InIrO (#147) | r²SCAN | unit cell volume: 1070 Å³ | number of atoms in the cell: 72
Zn2GeO4 (#65) | GGA-PBEsol | unit cell volume: 145.7 Å³ | number of atoms in the cell: 14
Hf3Ta2SbN6 (#156) | GGA-PBEsol | unit cell volume (12 atoms): 142.2 Å³ | volume per atom: 11.85 Å³
AgAlS2 (P3m1) | PET-MAD-S 1.6 (machine-learned potential) | unit cell volume: 73.57 Å³ | number of formula units Z: 1 | volume per atom: 18.39 Å³
ZrAlN2 (#141) | GGA-PBEsol | unit cell volume: 165.9 Å³ | number of atoms in the cell: 16
SrGa2O4 (#14) | revPBE+D3 | unit cell volume: 815.9 Å³ | number of formula units Z: 8
fluorite CaF2 | GGA-PBE | unit cell volume: 168.2 Å³ | number of formula units Z: 4
Pr3NbO4Cl6 (#176) | r²SCAN | unit cell volume: 567.0 Å³ | number of formula units Z: 2
YScCu (#129) | MACE-MPA-0 (machine-learned potential) | unit cell volume: 139.0 Å³ | number of atoms in the cell: 6
Mo2N (#194) | GGA-PBEsol | unit cell volume (6 atoms): 71.52 Å³
BaPt2O5 (#12) | r²SCAN | unit cell volume (32 atoms): 447.7 Å³
AlW5 (#12) | GGA-PBEsol | unit cell volume: 186.1 Å³ | number of atoms in the cell: 12
NiPt4 (C2/m) | HSE (remark: doubtful) | unit cell volume: 146.5 Å³ | number of atoms in the cell: 10 | volume per atom: 14.65 Å³
ordered Sn0.125Si0.875 (#121) | GFN1-xTB (tight binding) | unit cell volume: 366.7 Å³ | number of atoms in the cell: 16
Mg2CrRh5B2 (#127) | r²SCAN | unit cell volume (20 atoms): 256.0 Å³ | volume per atom: 12.80 Å³
Cu3Pd (#166) | HSE12s | unit cell volume (hexagonal axes): 157.4 Å³ | number of atoms in the cell: 12 | volume per atom: 13.11 Å³
bismuthinite (Bi2S3) (#62) | revTPSS | unit cell volume: 500.4 Å³ | number of formula units Z: 4
CuCoBr4 (#82) | r²SCAN | unit cell volume: 359.3 Å³ | number of atoms in the cell: 12
Ga4PAsSb2 (#115) | HSE | unit cell volume: 201.1 Å³ | number of formula units Z: 1
Ba2SrTi3O9 (#6) | PET-MAD-S 1.6 (machine-learned potential) | unit cell volume (Z = 1): 189.7 Å³ | volume per atom: 12.65 Å³
Cd3PbSn2Se4Te2 (C2) | PET-OMat-S (machine-learned potential) | unit cell volume (24 atoms): 669.3 Å³
SnGe2Si3 (P-3m1) | r²SCAN | unit cell volume (12 atoms): 278.8 Å³
chalcopyrite CuInSe2 (I-42d) | PET-OMAD-S (machine-learned potential) | unit cell volume: 385.5 Å³ | number of atoms in the cell: 16 | volume per atom: 24.09 Å³
RbAgI2 (P-3m1) | GGA-PBE | unit cell volume: 154.7 Å³ | number of atoms in the cell: 4